Calculated properties

## Co4FeMn2Hf (space group P4/mmm, tetragonal)
r2SCAN meta-GGA results
total magnetic moment per formula unit: 14.18 μ_B

## Ir5Mn3 (space group Cmmm, orthorhombic)
r2SCAN meta-GGA results
total magnetization: 2.05 μB per formula unit

## PuCa3N4 (space group P2/c, monoclinic)
r2SCAN meta-GGA results
net moment: 0.00 μB/formula unit

## full-Heusler SnFeCo2
OFR2 results
net magnetic moment: 5.89 μB per formula unit

## Zr9In6N13 (space group P-3m1, trigonal)
r2SCAN meta-GGA results
total spin moment: 0.00 μB/formula unit

## ReAg2Cl6 (space group Fm-3m, cubic)
HSE12 results
remark: other calculations of this phase find no net moment
total spin moment per formula unit: 3.00 μB

## LuY2O2Se2Br (space group I4mm)
r2SCAN meta-GGA results
net moment per formula unit: 0.00 μB

## MnPd7Ge2 (space group I4/mmm)
r2SCAN meta-GGA results
total spin moment per formula unit: 0.00 μB

## Li2GeVO5 (space group P4/nmm, tetragonal)
r2SCAN+U results
net moment per formula unit: 0.00 μB

## Co3RhN (space group Pm-3m, cubic)
HSE06 hybrid DFT results
magnetic moment: 6.93 μB/formula unit

## NbTiC2 (space group R-3m, rhombohedral)
r2SCAN meta-GGA results
net moment: 0.00 μB/formula unit

## RbRhS2O8 (space group C2/m, monoclinic)
r2SCAN+rVV10 results
net moment: 0.00 μB/formula unit